{"compound": "a-Al42.86N14.29O42.86", "system": "O-site F (F_O), site average", "method": "DFT-HSE06", "remark": "this method failed its lab check in oxides; a learned potential made the glass; the carrier often lies away from the defect", "trap level E_t − E_v (-/+) [eV]": 3.88, "trap depth E_c − E_t (-/+) [eV]": 0.69}
{"compound": "Er3CuSnS7 (erbium copper tin sulfide)", "space_group": "P6_3, #173", "system": "Cu-site Mg (Mg_Cu)", "method": "r²SCAN with HSE06 band edges", "remark": "further charges may be stable; 4f levels left out", "trap level E_t − E_v (-/+) [eV]": 2.06, "trap depth E_c − E_t (-/+) [eV]": 0.42}
{"compound": "CdCON2H4Cl2", "space_group": "P-1, #2", "system": "native Cl interstitial (Cl_i)", "method": "r²SCAN+rVV10 with HSE06 band edges", "trap level E_t − E_v (-/+) [eV]": 1.80, "trap depth E_c − E_t (-/+) [eV]": 3.45}
{"compound": "ordered Cd0.5Zn0.5Te", "space_group": "R3m, #160", "system": "vacant Cd site (Vac_Cd)", "method": "r²SCAN+rVV10 with HSE06 band edges", "remark": "further charges may be stable", "trap level E_t − E_v (2-/0) [eV]": 0.28, "trap depth E_c − E_t (2-/0) [eV]": 1.41}
{"compound": "Al2AsP", "space_group": "P-4m2", "system": "O on P's site", "method": "DD-RSH-CAM", "trap level E_t − E_v (0/+) [eV]": 1.71, "trap depth E_c − E_t (0/+) [eV]": 0.40, "trap level E_t − E_v (-/0) [eV]": 1.76, "trap depth E_c − E_t (-/0) [eV]": 0.36}
{"compound": "ordered Mg0.5Zn0.5S", "space_group": "Pmc2_1, #26", "system": "Zn antisite on the S site (Zn_S), 2a position with (x, y, z) = (0, 0.17, 0.39)", "method": "DFT-HSE06", "remark": "further charges may be stable", "trap level E_t − E_v (+/2+) [eV]": 2.16, "trap depth E_c − E_t (+/2+) [eV]": 1.72, "trap level E_t − E_v (0/+) [eV]": 2.62, "trap depth E_c − E_t (0/+) [eV]": 1.27, "trap level E_t − E_v (-/0) [eV]": 3.44, "trap depth E_c − E_t (-/0) [eV]": 0.44}
{"compound": "Sr6Y2Al4O15", "space_group": "C2", "system": "Sr vacancy, site 4c at 0.16 0.56 0.97", "method": "r²SCAN with HSE06 band edges", "remark": "further charges may be stable", "trap level E_t − E_v (2-/-) [eV]": 1.67, "trap depth E_c − E_t (2-/-) [eV]": 4.06}
{"compound": "ordered Hf0.5Zr0.5O2", "space_group": "Pc, #7", "system": "Y–Ta complex (Y_Zr–Ta_Hf), ordered arrangement of the alloy atoms", "method": "PBE0", "trap level E_t − E_v (0/+) [eV]": 0.85, "trap level E_t − E_v (-/0) [eV]": 5.16}